First-principles data

## alpha-Ca
r²SCAN+D3(BJ) results
volume of the conventional unit cell: 170.3 Å³
number of atoms in the cell: 4
volume per atom: 42.58 Å³

## Mg₃Ru₂ (space group P4₁32)
DFT-PBEsol results
unit cell volume: 326.0 Å³
number of atoms in the cell: 20

## KBaCeTaO6 (space group F-43m)
DFT-r2SCAN results
cell volume V: 607.2 Å³
number of atoms in the cell: 40

## SnAs2O6F2 (space group P-3m1)
r²SCAN+D3(BJ) results
unit cell volume: 158.6 Å³
number of atoms in the cell: 11

## Hf₂SiN (space group P6₃/mmc)
SevenNet-0 (machine-learned potential) results
unit cell volume: 120.8 Å³
number of formula units Z: 2
volume per atom: 15.10 Å³

## Zn₂AuAlSe₄ (space group I4̄2m)
DFT-r2SCAN results
cell volume V (Z = 2): 374.9 Å³

## Ti6CSe2 (space group C2/m)
DFT-r2SCAN results
cell volume: 266.8 Å³
number of formula units Z: 2

## Y2Ir3Si5 (space group Cmc21)
DFT-r2SCAN results
unit-cell volume (40 atoms): 657.2 Å³